* SrPb2P2 (R-3m): r2SCAN+rVV10 energy above hull 0.0 meV/atom, cohesive energy 3.68 eV/atom, density 6.61 g/cm³, formation energy with spin-orbit coupling -0.588 eV/atom
* PbPu2Cl8 (#12): r2SCAN+rVV10 energy above hull 86 meV/atom, cohesive energy 4.05 eV/atom, density 4.86 g/cm³, formation energy with spin-orbit coupling -2.095 eV/atom
* Ag7S2ClF2 (#44): DFT (r2SCAN) energy above hull 36 meV/atom, cohesive energy 2.96 eV/atom, density 6.85 g/cm³
* Cs2RbKF4 (#10): DFT (r2SCAN) energy above hull 17 meV/atom, cohesive energy 3.67 eV/atom, density 4.08 g/cm³
* Ba2CrTaO6 (P63/mmc): r2SCAN+U energy above hull 0.0 meV/atom, density 7.43 g/cm³, formation energy with spin-orbit coupling -3.174 eV/atom
* ZnFeP2O7 (#2): r2SCAN+U energy above hull 20 meV/atom, density 3.85 g/cm³
* V2O3(OH)2 (#12): r2SCAN+U+rVV10 energy above hull 46 meV/atom, density 3.58 g/cm³
* MgIn2F4 (#139): DFT (r2SCAN) energy above hull 115 meV/atom, cohesive energy 4.03 eV/atom, density 4.74 g/cm³
* Li2DyNpO6 (#148): DFT (r2SCAN) (remark: 4f levels left out) energy above hull 65 meV/atom, density 6.77 g/cm³
* Sr2TeAt2 (#164): r2SCAN+rVV10 energy above hull 2 meV/atom, density 5.51 g/cm³, formation energy with spin-orbit coupling -1.723 eV/atom
* CuAlGeS4 (I-4): DFT (r2SCAN) energy above hull 3 meV/atom, cohesive energy 4.04 eV/atom, density 3.44 g/cm³; vs experiment: CuAlGeS4 (tetragonal): density = 3.4 g/cm³ (calculated from lattice parameters, X-ray)
* SmYO2Br2 (#99): r2SCAN+rVV10 (remark: 4f levels left out) energy above hull 4 meV/atom, density 5.85 g/cm³